DFT results

crystal; space group; case; theory; remark; result; expt.
δ′-LiAl3; Pm-3m; on the lattice of ScAl3; PBEsol; -; "⟨dNN⟩ 2.876 Å; mean bond length between the Li site and its 12 nearest neighbours 2.876 Å"; -
ZnSn3O4; I4mm; sheet, 2 layers; PET-OMat-S+D3(BJ) (machine-learned potential); -; energy of cleavage 0.42 J/m2; -
Ag₂RhO₂(AsO₄); P1̄; -; r2SCAN; -; "mass per unit volume 6.24 g/cm3; energy above the convex hull of competing phases 96 meV atom⁻¹; cohesive energy per atom 3.85 eV atom⁻¹"; -
ReO3-type ScF₃; -; -; PBE0; -; "calculated direct band gap 10.09 eV; mass per unit volume 2.58 g/cm3; energy above the convex hull of competing phases -4195 meV atom⁻¹"; density = 2.5 g/cm³
Ca₃Sb; P6₃/m; -; r2SCAN; -; mean atomic volume 35.5 A^3/atom; -
K3P; P63/mmc; -; LAK; -; magnetic moment per atom 0.00 μB/atom; -
Ba₂IrO₄; I4/mmm; -; r2SCAN; the magnetic order is undecided; magnetic moment per atom 0.12 μB/atom; -
zinc-blende GaP; F4̄3m; pressure: 1 GPa; PBEsol; -; "Tr(κL)/3 at room temperature 108.7 W m⁻¹ K⁻¹; isotropic average of the lattice thermal conductivity tensor at room temperature in the absence of isotopic disorder 122.6 W m⁻¹ K⁻¹"; GaP (zincblende, F-43m) at ambient pressure: thermal conductivity = 77 W/(m K) (298 K)
Rh₂Be; I4/mmm; -; r2SCAN; -; r2SCAN square-wire resistivity ρ (w = 8 nm, T = 300 K) 17.8 μΩ cm; -
PbThI6; Amm2; -; r²SCAN+rVV10; -; magnetic moment per atom 0.00 μB/atom; -
SrZn₂O₃; Cmc2₁; -; r2SCAN; -; magnetic moment per atom 0.00 μB/atom; -
Rb₃Ga₄AsBr₁₂; I23; -; r²SCAN+rVV10; -; magnetic moment per atom 0.00 μB/atom; -